BaSiB2O6 (space group P21/c) by r2SCAN meta-GGA -> unit-cell volume (40 atoms) 464.0 Å³
C$_{8}$H$_{12}$O$_{4}$ (space group P$\bar{1}$) by r2SCAN+D3(BJ)-ATM -> unit-cell volume 192.0 Å³, number of atoms in the cell 24
LaYV$_{2}$O$_{8}$ (space group I$\bar{4}$m2) by PET-OMat-S+D3(BJ) (machine-learned potential) -> unit-cell volume (Z = 2) 345.5 Å³
SbSBr (antimony sulfobromide) (space group Pnma) by revPBE (remark: it relaxed far from the starting structure) -> unit-cell volume (Z = 4) 529.0 Å³, volume per atom 44.08 Å³
CrRe3Fe2Al2 (space group Fmmm) by GGA-PBEsol -> unit-cell volume 410.1 Å³, number of atoms in the cell 32, volume per atom 12.82 Å³
TiMoCu$_{2}$ (space group Imm2) by r2SCAN+D3(BJ)-ATM -> unit-cell volume 109.0 Å³, number of atoms in the cell 8
In$_{2}$GaAlN$_{4}$ (space group I$\bar{4}$) by PET-OMat-S (machine-learned potential) -> unit-cell volume 214.6 Å³, number of atoms in the cell 16, volume per atom 13.41 Å³
LiMg (space group P-6m2) by r2SCAN meta-GGA -> unit-cell volume (2 atoms) 42.96 Å³, volume per atom 21.48 Å³
PSF3 (space group Pmn21) by DFT-LDA -> unit-cell volume (10 atoms) 162.2 Å³
Hf3NbC4 (space group Pm-3m) by HSE03 -> unit-cell volume 96.73 Å³, number of formula units Z 1
ScAlSn (space group Cmcm) by r2SCAN-L -> unit-cell volume 254.4 Å³, number of atoms in the cell 12, volume per atom 21.20 Å³
Sr$_{2}$ZnPBi (space group Cmc2$_{1}$) by GGA-PBEsol -> unit-cell volume 561.7 Å³, number of atoms in the cell 20
NbCr$_{2}$C$_{2}$ (space group R$\bar{3}$m) by vdW-DF3-opt1 -> unit-cell volume (hexagonal axes, Z = 3) 155.8 Å³
CuAu$_{3}$In$_{8}$ (space group P422) by GGA-PBEsol -> unit-cell volume 252.4 Å³, number of atoms in the cell 12, volume per atom 21.03 Å³
Lu$_{4}$Sc$_{4}$GaAl$_{7}$O$_{24}$ (space group P$\bar{1}$) by HSE06 hybrid DFT -> unit-cell volume 388.0 Å³, number of formula units Z 1
Cu3Au-type HfPt$_{3}$ by r2SCAN meta-GGA -> unit-cell volume 64.17 Å³, number of atoms in the cell 4, volume per atom 16.04 Å³